| Formula | Space group | Method | Result |
|---|---|---|---|
| VNbO<sub>4</sub> | No. 47 | PBE | unit-cell volume (12 atoms) 134.0 Å³; volume per atom 11.17 Å³ |
| Sr<sub>2</sub>MgAu<sub>4</sub>Ga<sub>3</sub> | No. 115 | r²SCAN | unit-cell volume 218.7 Å³; number of atoms in the cell 10 |